Computed values

## Sn3As2Te2S4 (R-3m)
r2SCAN+rVV10 results
unit cell volume (hexagonal axes, 33 atoms): 817.1 Å³

## ScBa2GeO3 (P4/nmm)
r2SCAN+rVV10 results
unit cell volume (Z = 2): 275.0 Å³
volume per atom: 19.64 Å³

## C5H5Br2N3 (Pbcn)
r2SCAN+rVV10 results
unit cell volume: 693.0 Å³
number of formula units Z: 4

## cobalt distannide (Fm-3m)
WC results
unit cell volume (12 atoms): 229.6 Å³